BiHgRbBr3Cl3 (P1, #1) was studied in DFT (PBEsol), where its volume of the conventional unit cell (9 atoms) equals 322.4 Å³.
Within DFT (PBE), AgPd2Sc (Fm-3m, #225) is found to have a volume of the conventional unit cell of 273.3 Å³, a number of formula units Z of 4 and a volume per atom of 17.08 Å³.